Compound, Symmetry, System, Functional, Result
rhombohedral TaHSe, "R-3m, No. 166", -, rev-vdW-DF2, mass per unit volume 9.92 g/cm3; decomposition energy ΔE_d (compound minus competing phases) 88 meV per atom; density of states at the Fermi level 0.41 per eV per atom
cubic Cr4CoNiS8, "F-43m, No. 216", -, r²SCAN+U and HSE06, frequency ω of the strongest infrared-active mode 324 cm⁻¹; infrared intensity I_IR of the strongest IR-active phonon 2189 km/mol; total infrared intensity 3812 km/mol; wavenumber of the highest-lying longitudinal polar phonon 398 cm⁻¹
orthorhombic ZrTeS4, "Pmn21, No. 31", "point defect As_{S} (site 1 of 4), 1 in 16", rev-vdW-DF2, substitution energy 2.2 eV
rhombohedral Cu4CaAs2, "R-3m, No. 166", -, HSE06 + SOC, number density of carriers of each sign without doping at room temperature 1e+21 cm^-3; number density of carriers of each sign without doping at 600 K 1e+21 cm^-3; number density of carriers of each sign without doping at 900 K 1e+21 cm^-3
trigonal CoMnSb2, "P-3m1, No. 164", -, r2SCAN, V/N 19 Å³ per atom
triclinic C12H10N2S2Sn, "P-1, No. 2", -, r²SCAN+rVV10, mean Bader charge on nitrogen atoms -1.51 e; mean Bader charge on hydrogen atoms 0.05 e; mean Bader charge on tin atoms 1.81 e; mean Bader charge on carbon atoms -0.10 e; mean Bader charge on sulfur atoms 0.95 e
monoclinic In3Hf4Sc2N3, "C2/c, No. 15", -, r2SCAN, mean Bader charge on scandium atoms 1.54 e; mean Bader charge on hafnium atoms 1.51 e; mean Bader charge on indium atoms -1.01 e; mean Bader charge on nitrogen atoms -2.03 e
tetragonal Sn3Pd12Sb, "P4/mmm, No. 123", -, r2SCAN, unscreened free-electron (Drude) plasma energy 2.62 eV; smallest principal Drude plasma energy ħω_p 2.17 eV; lowest plasmon excitation energy 21.23 eV; −Re(ε)/Im(ε) at a wavelength of 633 nm 0.25; total solar absorptance of an opaque surface 36 %; light transmittance τ_v of a 10 nm layer 16 %
cubic Al7Ta, "Fm-3m, No. 225", -, r2SCAN, imaginary part of the dielectric constant due to interband transitions at 3 eV 19; imaginary part of the dielectric constant due to interband transitions at 5 eV 8.3
monoclinic Ir3O8(100) slab, "P21/c, No. 14", slab: large, r2SCAN, r2SCAN E_ad(H2O) -0.24 eV
rhombohedral NaClF6, "R-3, No. 148", -, r2SCAN, lowest q = 0 optical phonon frequency ν_opt (minus sign if imaginary) -62.58 cm⁻¹; average high-frequency dielectric constant 2.620; orientationally averaged refractive index in the long-wavelength limit 1.619; signed birefringence (n_ε − n_ω) 0.054
triclinic C15H15NO6S, "P-1, No. 2", -, r²SCAN+rVV10, E_above_hull 240 meV per atom; cohesion energy 4.93 eV per atom; mass per unit volume 1.53 g/cm3
trigonal ordered Ga0.75Al0.25Sb0.25As0.75, "P3m1, No. 156", -, GFN1-xTB (tight binding), Hill shear modulus 25.85 GPa; Young's modulus (Voigt–Reuss–Hill average) 67.47 GPa; elastic stiffness coefficient c11 94.75 GPa; elastic stiffness coefficient c12 43.08 GPa; elastic stiffness coefficient c13 31.16 GPa; elastic stiffness coefficient c33 119.9 GPa
orthorhombic Ga3Ru4Nb, "Pmmm, No. 47", -, r2SCAN, "resistivity × MFP, worst axis 18.6 ×10⁻¹⁶ Ω m²"
Heusler GaFeCo2, -, -, r2SCAN, elastic shear modulus 105 GPa; elastic modulus 269 GPa
monoclinic In2SiSeS2, "C2/m, No. 12", -, r²SCAN+rVV10, effective mass of electrons 0.55 mₑ
tetragonal SnHfO4, "I41/a, No. 88", -, r²SCAN+rVV10, total magnetic moment per atom 0.0 Bohr magnetons per atom
rhombohedral lanthanum oxyfluoride, -, p-type transport, r²SCAN + SOC, (S²σ/τ)_max at room temperature 17 ×10¹⁰ W/(m K² s); (S²σ/τ)_max at T = 600 K 32 ×10¹⁰ W/(m K² s); (S²σ/τ)_max at T = 900 K 40 ×10¹⁰ W/(m K² s)
trigonal Al8HfY3, "P3m1, No. 156", on the lattice of Sc3HfAl8, r²SCAN+SOC, N(E) within ~0.4 eV of E_F 0.446 states/eV per atom
double perovskite FeSr2SbO6, "P21/c, No. 14", -, r²SCAN+U, E_form -2.5 eV per atom
monoclinic MgAs2Se4, "C2/m, No. 12", -, r2SCAN, E_form -0.4 eV per atom
Au(111)/1L BiOBr junction, -, -, r²SCAN+rVV10, unrelaxed interfacial cleavage energy 0.383 J/m^2; monolayer–substrate separation 3.166 angstrom; contact work function 5.330 eV; vacuum level (VL) shift due to the added sheet -0.565 eV
spinel CdEr2S4, -, -, r2SCAN, conduction-band Fröhlich electron–phonon coupling constant 1.03; polaron binding energy for electrons 37 meV; electron polaron effective mass 0.31 mₑ; hole polaron coupling constant (Froehlich alpha) 1.99; stabilisation energy of the hole polaron 73 meV; m_pol (holes) 1.6 mₑ
Y2SnSe, I41/amd, -, r²SCAN+rVV10, stiffness coefficient c11 167 GPa; stiffness coefficient c12 19.1 GPa; stiffness coefficient c13 18.4 GPa; stiffness coefficient c33 162 GPa; stiffness coefficient c44 26.9 GPa; stiffness coefficient c66 31.2 GPa
monoclinic Na2H2P2O6·6H2O, "C2/c, No. 15", -, r²SCAN+rVV10, average QTAIM atomic volume of Na 8.1 Å^3; average QTAIM atomic volume of H 1.7 Å^3; average QTAIM atomic volume of P 5.7 Å^3; average QTAIM atomic volume of O 17.9 Å^3
rhombohedral LaFeO3, R-3c, "(11-20) surface, ending in 2 O over O, from the bulk band edges", r²SCAN+U, valence band maximum below the vacuum level 5.9 eV
orthorhombic K3FrS2, "Pmc21, No. 26", -, HSE06, theoretical band gap E_g 3.1 eV
rhombohedral In3Pb2SbS8, "R3m, No. 160", -, r²SCAN+rVV10, indium electric field gradient (V_zz) -10.1 ×10²¹ V/m²; In quadrupolar asymmetry parameter η_Q 0.11; modulus of the indium nuclear quadrupole coupling e²Qq/h 189 MHz; highest In NQR frequency 31.5 MHz; antimony electric field gradient (V_zz) -21.0 ×10²¹ V/m²; Sb quadrupolar asymmetry parameter η_Q 0.00
Y2Pd3Au2, C2/m, -, r2SCAN, unscreened free-electron (Drude) plasma energy 3.72 eV; smallest principal Drude plasma energy ħω_p 3.35 eV; lowest plasmon excitation energy 10.64 eV; total solar absorptance of an opaque surface 48 %; light transmittance τ_v of a 10 nm layer 33 %; spectral width of the hyperbolic regime 0.00 eV
Bi4SeS5, C2/m, -, r²SCAN+rVV10, effective mass of holes in the b direction 0.62 mₑ; effective hole mass along a direction tilted 18° from the normal to the a–b plane 1.4 mₑ; valence-band hole effective mass at an angle of 18° to a 1.7 mₑ
cubic Au3Ho3Sb4, "I-43d, No. 220", at 300 K, r2SCAN, κ_ph 1.2 W/(m·K); lattice thermal conductivity without isotope scattering 1.3 W/(m·K); lattice contribution to the thermal conductivity with 100 nm grains 0.82 W/(m·K); phonon thermal diffusivity D_ph 0.74 mm²/s; volumetric heat capacity at constant volume 1.69 MJ/(m³ K); specific-heat-weighted anharmonic phonon linewidth in percent of frequency 1.7
orthorhombic CdNa2Br2Cl2, "Cmmm, No. 65", -, vdW-DF-C09, transverse elastic wave velocity in the polycrystal 1.810 km/s; Debye characteristic temperature from elastic data 202.2 K